| Crystal | Space group | Functional | Calculated band gap [eV] |
|---|---|---|---|
| Cu5SnSb | P4/mmm, tetragonal | vdW-DF3-opt1 | 0.00 |
| half-Heusler TiNiGe | F-43m | DFT-LDA | 0.67 |